Simulation summary

cubic Sc$_{4}$IrAg in No. 216, Mössbauer hyperfine parameters of 193Ir
functional: r2SCAN meta-GGA
Ir isomer shift relative to Ir metal: 2.84 mm/s

orthorhombic SrCa$_{2}$Ir in No. 62, Mössbauer hyperfine parameters of 193Ir
functional: r2SCAN meta-GGA
Ir isomer shift relative to Ir metal: 2.00 mm/s

Ag₃IrCl₂F₆ in C2/m, 193Ir Mössbauer parameters
functional: r2SCAN meta-GGA
Ir isomer shift relative to Ir metal: -1.08 mm/s

rhombohedral SrCaIrZn in No. 160, Mössbauer hyperfine parameters of 193Ir
functional: r²SCAN+rVV10
Ir isomer shift relative to Ir metal: 1.48 mm/s

cubic TiMnIrZn in No. 216, Mössbauer hyperfine parameters of 193Ir
functional: r2SCAN meta-GGA
Ir isomer shift relative to Ir metal: 0.97 mm/s
quadrupole splitting ΔE$_{Q}$ of Ir: 0.00 mm/s

rhombohedral Sc$_{4}$Ir$_{2}$CuZn in No. 166, Mössbauer hyperfine parameters of 193Ir
functional: r2SCAN meta-GGA
Ir isomer shift relative to Ir metal: 2.07 mm/s

SrHfZrIr2 in I-4m2, 193Ir Mössbauer spectrum
functional: r2SCAN meta-GGA
Ir isomer shift relative to Ir metal: 2.66 mm/s